Calculated properties

LuCuOS in Cmme
functional: HSE06
cell volume (16 atoms): 252.1 Å³

Sc$_{4}$FeAl$_{3}$ in P4/mmm
functional: OFR2
cell volume (Z = 1): 143.0 Å³
volume per atom: 17.87 Å³

Na$_{5}$SrBr$_{7}$ in Cmcm
functional: r2SCAN+rVV10
cell volume (Z = 4): 1412 Å³

Pd
functional: PBEsol
cell volume: 58.11 Å³
number of atoms in the cell: 4
volume per atom: 14.53 Å³

Zn2SiAs5 in I-42m
functional: r²SCAN
cell volume: 361.8 Å³
number of atoms in the cell: 16

Mg$_{2}$Ru$_{5}$Sn$_{2}$Sb in R$\bar{3}$m
functional: r²SCAN
cell volume (hexagonal axes, Z = 3): 467.7 Å³
volume per atom: 15.59 Å³

rock salt BeO
functional: PBEsol+D3(BJ)
cell volume (Z = 4): 47.27 Å³
volume per atom: 5.908 Å³

rhombohedral Sb
functional: MACE-MPA-0 (machine-learned potential)
cell volume (hexagonal axes): 194.2 Å³
number of atoms in the cell: 6